{"compound": "Hf₂CuS₄", "space_group": "Fd3̄m", "method": "HSE06 hybrid DFT", "computed band gap [eV]": 0.00}
{"compound": "iron diselenide (101) (Pnnm) on aluminum phosphide (110) (F4̄3m)", "method": "r²SCAN+rVV10", "work of separation [J m-2]": 0.87, "shortest interfacial contact distance [Å]": 2.39, "interface dipole Δ [eV]": -0.24}
{"compound": "Zn₂Ni₄Y₂La", "space_group": "C2/m", "system": "scandium incorporated on the yttrium sublattice (Sc_{Y}), on 1 of 8 sublattice sites", "method": "MACE-MPA-0 (machine-learned potential)", "substitution energy E_sub [eV]": 0.08}
{"compound": "Al₂CaBa₂As₄", "space_group": "C2/m", "method": "r²SCAN+rVV10", "remark": "without LO-TO splitting", "top zone-centre optical mode [cm^-1]": 383}
{"compound": "Ga₂Au₄Ag₃", "space_group": "C2/m", "method": "r2SCAN meta-GGA", "reflectance at a wavelength of 450 nm [%]": 64, "reflectance at a wavelength of 550 nm [%]": 75, "reflectance at a wavelength of 633 nm [%]": 81, "reflectance at a wavelength of 650 nm [%]": 82}
{"compound": "iridium triarsenide (IrAs₃)", "space_group": "Im3̄", "method": "revTPSS", "C33 [GPa]": 269, "C44 [GPa]": 83.2, "C66 [GPa]": 83.2}
{"compound": "Ag3Si", "space_group": "Cmmm", "method": "BEEF-vdW", "softest optical mode frequency at q = 0 (negative if unstable) [cm^-1]": -26.52}
{"compound": "Cs₆H₃ClF₂", "space_group": "C2/m", "method": "r²SCAN+rVV10", "electron occupation of the 5p subshell per cesium atom": 6.0, "occupied Cs 5p band centre relative to the VBM [eV]": -7.99, "electron occupation of the 1s subshell per hydrogen atom": 1.6, "occupied H 1s band centre relative to the VBM [eV]": -0.12, "electron occupation of the 3p subshell per chlorine atom": 5.8, "occupied Cl 3p band centre relative to the VBM [eV]": -2.57}
{"compound": "diaboleite (Pb₂CuO₄H₄Cl₂)", "method": "r²SCAN+U+rVV10", "formation enthalpy [eV per atom]": -1.19}
{"compound": "AgRb₄Br₃", "space_group": "Cmmm", "method": "r²SCAN+rVV10", "electron effective mass me* along the c direction [m0]": 0.39, "electron effective mass me* along the a direction [m0]": 1.1, "conduction-band effective mass along b [m0]": 1.2}
{"compound": "(ClF2)(AsF6)", "space_group": "C2/c", "method": "r²SCAN+rVV10", "energy separation between the two highest valence bands [eV]": 0.00}
{"compound": "(101̄0) Sn₃Sr₉O₂ surface", "space_group": "P3̄m1", "system": "top layer a half layer of Sr, then SrSnO, 2 Sr and SrSn", "method": "r2SCAN meta-GGA", "E_surf [J m-2]": 0.63}
{"compound": "Sn₄C₂O₁₂P₂", "space_group": "P2₁/c", "method": "r²SCAN shifted to the HSE06 gap", "principal refractive index at 589 nm (22° from a)": 1.84, "refractive index along the b axis at 589 nm": 1.94, "refractive index at 589 nm at 16° to the c axis": 1.97}
{"compound": "Hf2Pd9Cu", "space_group": "P4/mmm", "method": "r2SCAN meta-GGA", "L* value": 81, "CIE a*": -4, "CIELAB yellow-blue coordinate b*": -3, "C* (CIELAB color)": 5}
{"compound": "NiSc2Se5", "space_group": "Cm", "method": "r²SCAN+rVV10", "density [g/cm3]": 5.26, "E_hull (compound itself excluded from the hull) [meV atom⁻¹]": 63, "E_coh [eV per atom]": 4.66, "density of states at the Fermi level [per eV per atom]": 0.18}
{"compound": "CaNbF7", "space_group": "P21/m", "system": "electrons", "method": "HSE06 + SOC", "remark": "The electrons are so heavy that they may hop rather than move in bands, which the calculation assumes", "maximum PF/τ at 300 K [×10¹⁰ W/(m K² s)]": 6.9, "maximum PF/τ at 600 K [×10¹⁰ W/(m K² s)]": 5.7, "maximum PF/τ at 900 K [×10¹⁰ W/(m K² s)]": 4.4}
{"compound": "Cu₂₈LuLa₃O₄₈", "space_group": "Fm3̄", "method": "r²SCAN+U", "B0 [GPa]": 201}
{"compound": "Mg₂CaSbN", "space_group": "P4/mmm", "system": "T = 300 K", "method": "r2SCAN meta-GGA", "median MFP of heat-carrying phonons [nm]": 11, "median velocity of the phonons responsible for heat conduction [km/s]": 3.1, "κ-weighted median phonon relaxation time [ps]": 3.9}
{"compound": "In₂Cu₉Zr", "space_group": "R3̄m", "method": "r2SCAN meta-GGA", "electron occupation of the 5p subshell per indium atom": 2.6, "occupied In 5p band center relative to the Fermi level [eV]": -3.76}
{"compound": "Ta5AlB2", "space_group": "I4/mcm", "method": "r2SCAN meta-GGA", "ρλ along the worst axis [×10⁻¹⁶ Ω m²]": 22.9}
{"compound": "hafnium(101̄0) (P6₃/mmc) on MgPd(110) (Pm3̄m)", "method": "r²SCAN+rVV10", "work of separation [J m-2]": 3.01, "shortest interfacial contact distance [Å]": 2.58, "work function difference (Hf minus MgPd) [eV]": -0.218}
{"compound": "Cr2NiRh9", "space_group": "P4/mmm", "method": "r²SCAN + SOC", "nickel orbital moment m_orb for S ∥ c [Bohr magnetons]": 0.052, "μ_orb of Cr (spins ∥ a) [Bohr magnetons]": 0.007, "μ_orb of Ni (spins ∥ a) [Bohr magnetons]": 0.049}
{"compound": "rubidium pentahydrogen diphosphate (RbH₅P₂O₈)", "space_group": "C2/c", "system": "n-type carriers", "method": "r²SCAN + SOC", "Seebeck coefficient at 600 K and a carrier concentration of 1e+18 cm⁻³ [uV/K]": -498, "Seebeck coefficient at 600 K and a carrier concentration of 1e+19 cm⁻³ [uV/K]": -302, "Seebeck coefficient at 600 K and a carrier concentration of 1e+20 cm⁻³ [uV/K]": -127}
{"compound": "In₂NbTi₃N₂", "space_group": "P3m1", "method": "GGA-PBEsol", "modulus of rigidity (G) [GPa]": 91, "E-modulus [GPa]": 229}
{"compound": "Gd₂CaS₂F₄", "space_group": "I4/mmm", "method": "r2SCAN meta-GGA", "electron density-of-states effective mass [m0]": 0.75, "CB effective density of states at 300 K [cm⁻³]": 1.6e+19, "spacing of the two lowest conduction bands in the spin channel of the CBM [eV]": 0.47, "effective hole mass [m0]": 0.71, "DOS effective mass m*_DOS (holes) [m0]": 2.6, "effective density of states in the valence band at 300 K [cm⁻³]": 1.1e+20}
{"compound": "TmPt2", "space_group": "Fd-3m", "method": "revTPSS", "remark": "4f moments left out", "total magnetic moment per atom [μ_B/atom]": 0.00}
{"compound": "La₂SiTe", "space_group": "P6₃/mmc", "method": "r²SCAN+rVV10", "imaginary part of the interband dielectric function at 3 eV": 9.0, "imaginary part of the interband dielectric function at 5 eV": 8.0}
{"compound": "Mo₃₅TaN₁₉", "space_group": "Cm", "system": "neutral nitrogen vacancy (V_{N}), nitrogen chemical potential at its upper limit", "method": "r2SCAN meta-GGA", "ΔEf [eV]": 0.38}
{"compound": "NbV5C3", "space_group": "C2/m", "system": "(10-1) surface", "method": "r2SCAN meta-GGA", "E_surf [J m-2]": 2.93}
{"compound": "SnIrNiLaP", "space_group": "P4/nmm", "method": "r2SCAN meta-GGA", "unscreened free-carrier plasma energy ħω_p [eV]": 3.43, "lowest bare plasma energy over all polarisations [eV]": 3.21, "lowest volume plasmon energy Ep [eV]": 15.47, "αs (opaque sample) [%]": 50, "VLT (10 nm film) [%]": 23, "width of the hyperbolic frequency range [eV]": 0.00}
{"compound": "Fr2KMn2F7", "space_group": "I4/mmm", "method": "r²SCAN+U", "effective mass of electrons in the (001) plane [m0]": 0.41, "electron effective mass me* along the c direction [m0]": 0.49}
{"compound": "LiSi₁₁B₆", "space_group": "Pmna", "method": "r2SCAN meta-GGA", "total magnetic moment per atom [μ_B/atom]": 0.00}